double perovskite Sm2CoMnO6 by r2SCAN+U (remark: 4f moments left out) → net magnetic moment 6.0 μB/formula unit
BaSiO3 [P-1, #2] by DFT-r2SCAN → net magnetic moment 0.00 μB/formula unit
Mn-Sn-Ni compound MnSnNi10 [C2/m, #12] by DFT-r2SCAN (remark: another spin order may be lower) → net magnetic moment 9.07 μB/formula unit
Ag2TeO2 [P21/m, #11] by r2SCAN+rVV10 → net magnetic moment 0.00 μB/formula unit
mercury cadmium beryllium telluride (HgCd2BeTe4) [Pmm2, #25] by r2SCAN+rVV10 → net magnetic moment 0.00 μB/formula unit
cesium rhodium oxide (Cs4RhO4) [C2/m, #12] by SCAN (remark: another spin order may be lower) → net magnetic moment 3.00 μB/formula unit
cadmium tin arsenide (CdSnAs2) [Pbam, #55] by DFT-PBEsol → net magnetic moment 0.00 μB/formula unit
Co-Ni compound Co2Ni [Cm, #8] by DFT (LDA) (remark: another spin order may be lower) → net magnetic moment 3.96 μB/formula unit
iron niobium telluride (FeNb2Te6) [C2/m, #12] by DFT-HSE06 (remark: another spin order may be lower) → net magnetic moment 2.56 μB/formula unit
calcium vanadium oxide (Ca2VO4) [Pbam, #55] by TASK → net magnetic moment 1.00 μB/formula unit
sodium cerium manganese selenide (Na3Ce2MnSe6) [C2/m, #12] by r2SCAN+rVV10 → net magnetic moment 0.00 μB/formula unit
Rb-Mg-Bi compound RbMg4Bi3 [P4/mmm, #123] by DFT-r2SCAN → net magnetic moment 0.00 μB/formula unit
LiBa2Sr2AgSc2HfO8Te2 [I-4m2, #119] by DFT-r2SCAN → net magnetic moment 0.00 μB/formula unit
Mn-Cr compound MnCr7 [I4/mmm, #139] by DFT (LDA) (remark: doubtful: the run may have ended in a false, metastable or unconverged electronic or spin state) → net magnetic moment 0.00 μB/formula unit
lithium cerium nickel arsenide (LiCeNi4As4) [Pmma, #51] by DFT-r2SCAN → net magnetic moment 0.00 μB/formula unit
iridium aluminum germanide (Ir3Al3Ge4) [Im-3m, #229] by DFT-PBE → net magnetic moment 0.00 μB/formula unit
Ti3Co3Ge2Si [P-62m, #189] by DFT (LDA) → net magnetic moment 0.00 μB/formula unit
yttrium silver nitride (Y3AgN) [Imma, #74] by DFT-r2SCAN → net magnetic moment 0.00 μB/formula unit
palladium chromium selenide (PdCr2Se4) [Fd-3m, #227] by DFT-r2SCAN → net magnetic moment 5.06 μB/formula unit
Pu-Pt compound PuPt [Cmcm, #63] by DFT-r2SCAN → net magnetic moment 0.00 μB/formula unit
hafnium titanium vanadium telluride (HfTiVTe6) [P3m1, #156] by DFT (LDA) (remark: another spin order may be lower) → net magnetic moment 1.19 μB/formula unit
FrUO3F [Imma, #74] by r2SCAN+D4 → net magnetic moment 0.00 μB/formula unit
K3AgF6 [P21/c] by DFT-r2SCAN → net magnetic moment 2.0 μB/formula unit
Na3H2(BH4) [Cmc21, #36] by DFT-r2SCAN → net magnetic moment 0.00 μB/formula unit
calcium silver selenide (CaAg2Se2) [P-3m1, #164] by rev-vdW-DF2 → net magnetic moment 0.00 μB/formula unit
Sn4SbTe7 [P-3m1, #164] by r2SCAN+rVV10 → net magnetic moment 0.00 μB/formula unit
trigonal FePO4 by DFT-r2SCAN → net magnetic moment 0.00 μB/formula unit
U7Si2P [Cm, #8] by DFT-r2SCAN (remark: the magnetic order is undecided) → net magnetic moment 5.52 μB/formula unit
CaV2P4O14 [P-1] by DFT-r2SCAN → net magnetic moment 4.0 μB/formula unit
rubidium platinum telluride (Rb2PtTe2) [Immm, #71] by r2SCAN+rVV10 → net magnetic moment 0.00 μB/formula unit
potassium vanadium selenide (KV5Se8) [Cm, #8] by DFT-r2SCAN → net magnetic moment 10.00 μB/formula unit
Nb-Co compound NbCo2 [P63/mmc, #194] by AM05 → net magnetic moment 0.77 μB/formula unit